First-principles data

Formula  Method  Remark  Result
glassy Al2O3-doped SiO2 (6.4 mol% Al2O3)  r2SCAN+rVV10  a learned potential made the glass; the cells have voids; this method failed its lab check; its conductivities tend to be low  vibrational thermal conductivity at 100 K in the Allen–Feldman model 0.458 W/(m·K); vibrational thermal conductivity at 150 K in the Allen–Feldman model 0.644 W/(m·K); vibrational thermal conductivity at 200 K in the Allen–Feldman model 0.773 W/(m·K); vibrational thermal conductivity at 250 K in the Allen–Feldman model 0.868 W/(m·K); vibrational thermal conductivity at 400 K in the Allen–Feldman model 1.04 W/(m·K); vibrational thermal conductivity at 500 K in the Allen–Feldman model 1.10 W/(m·K)
amorphous La53Al31Ti16 oxide  r2SCAN+rVV10  a learned potential made the glass; this method failed its lab check; its conductivities tend to be low  vibrational thermal conductivity at 600 K in the Allen–Feldman model 0.864 W/(m·K)
glassy H43Si30N17O10 (ρ = 2.040 g/cm³)  r2SCAN+rVV10  a learned potential made the glass; this method failed its lab check; its conductivities tend to be low  vibrational thermal conductivity at 100 K in the Allen–Feldman model 0.290 W/(m·K); vibrational thermal conductivity at 150 K in the Allen–Feldman model 0.386 W/(m·K); vibrational thermal conductivity at 200 K in the Allen–Feldman model 0.457 W/(m·K); vibrational thermal conductivity at 250 K in the Allen–Feldman model 0.515 W/(m·K); vibrational thermal conductivity at 400 K in the Allen–Feldman model 0.637 W/(m·K); vibrational thermal conductivity at 500 K in the Allen–Feldman model 0.687 W/(m·K)
amorphous Si54Li30Al16 oxide  r2SCAN+rVV10  a learned potential made the glass; this method failed its lab check; its conductivities tend to be low  vibrational thermal conductivity at 600 K in the Allen–Feldman model 1.23 W/(m·K)
amorphous Si65La35 oxynitride with 65% N  r2SCAN+rVV10  a learned potential made the glass; this method failed its lab check; its conductivities tend to be low  vibrational thermal conductivity at 100 K in the Allen–Feldman model 0.332 W/(m·K); vibrational thermal conductivity at 150 K in the Allen–Feldman model 0.474 W/(m·K); vibrational thermal conductivity at 200 K in the Allen–Feldman model 0.580 W/(m·K); vibrational thermal conductivity at 250 K in the Allen–Feldman model 0.660 W/(m·K); vibrational thermal conductivity at 400 K in the Allen–Feldman model 0.800 W/(m·K); vibrational thermal conductivity at 500 K in the Allen–Feldman model 0.849 W/(m·K)
glassy HfO2-TiO2-SiO2-Al2O3 (molar ratio 45.4:25.9:20.5:8.1)  r2SCAN+rVV10  a learned potential made the glass; this method failed its lab check; its conductivities tend to be low  vibrational thermal conductivity at 600 K in the Allen–Feldman model 0.973 W/(m·K)
glassy S58Ge42  r2SCAN+rVV10  a learned potential made the glass; this method failed its lab check; its conductivities tend to be low  vibrational thermal conductivity at 100 K in the Allen–Feldman model 0.189 W/(m·K); vibrational thermal conductivity at 150 K in the Allen–Feldman model 0.214 W/(m·K); vibrational thermal conductivity at 200 K in the Allen–Feldman model 0.226 W/(m·K); vibrational thermal conductivity at 250 K in the Allen–Feldman model 0.234 W/(m·K); vibrational thermal conductivity at 400 K in the Allen–Feldman model 0.243 W/(m·K); vibrational thermal conductivity at 500 K in the Allen–Feldman model 0.245 W/(m·K)
glassy SiO2-CaO (molar ratio 75:25)  r2SCAN+rVV10  a learned potential made the glass; this method failed its lab check; its conductivities tend to be low  vibrational thermal conductivity at 600 K in the Allen–Feldman model 0.997 W/(m·K)
glassy Si0.76La0.24O0.79N0.73  r2SCAN+rVV10  a learned potential made the glass; this method failed its lab check; its conductivities tend to be low  vibrational thermal conductivity at 100 K in the Allen–Feldman model 0.343 W/(m·K); vibrational thermal conductivity at 150 K in the Allen–Feldman model 0.499 W/(m·K); vibrational thermal conductivity at 200 K in the Allen–Feldman model 0.617 W/(m·K); vibrational thermal conductivity at 250 K in the Allen–Feldman model 0.704 W/(m·K); vibrational thermal conductivity at 400 K in the Allen–Feldman model 0.860 W/(m·K); vibrational thermal conductivity at 500 K in the Allen–Feldman model 0.915 W/(m·K)
glassy Se64Ge19Sb17  r2SCAN+rVV10  a learned potential made the glass; this method failed its lab check; its conductivities tend to be low  vibrational thermal conductivity at 100 K in the Allen–Feldman model 0.125 W/(m·K); vibrational thermal conductivity at 150 K in the Allen–Feldman model 0.133 W/(m·K); vibrational thermal conductivity at 200 K in the Allen–Feldman model 0.136 W/(m·K); vibrational thermal conductivity at 250 K in the Allen–Feldman model 0.138 W/(m·K); vibrational thermal conductivity at 400 K in the Allen–Feldman model 0.140 W/(m·K); vibrational thermal conductivity at 500 K in the Allen–Feldman model 0.140 W/(m·K)
glassy Se68As25Sn7  r2SCAN+rVV10  a learned potential made the glass; this method failed its lab check; its conductivities tend to be low  vibrational thermal conductivity at 100 K in the Allen–Feldman model 0.134 W/(m·K); vibrational thermal conductivity at 150 K in the Allen–Feldman model 0.142 W/(m·K); vibrational thermal conductivity at 200 K in the Allen–Feldman model 0.146 W/(m·K); vibrational thermal conductivity at 250 K in the Allen–Feldman model 0.148 W/(m·K); vibrational thermal conductivity at 400 K in the Allen–Feldman model 0.150 W/(m·K); vibrational thermal conductivity at 500 K in the Allen–Feldman model 0.150 W/(m·K)
amorphous Zr78Ta22 oxide  r2SCAN+rVV10  a learned potential made the glass; this method failed its lab check; its conductivities tend to be low  vibrational thermal conductivity at 100 K in the Allen–Feldman model 0.466 W/(m·K); vibrational thermal conductivity at 150 K in the Allen–Feldman model 0.658 W/(m·K); vibrational thermal conductivity at 200 K in the Allen–Feldman model 0.797 W/(m·K); vibrational thermal conductivity at 250 K in the Allen–Feldman model 0.895 W/(m·K); vibrational thermal conductivity at 400 K in the Allen–Feldman model 1.05 W/(m·K); vibrational thermal conductivity at 500 K in the Allen–Feldman model 1.10 W/(m·K)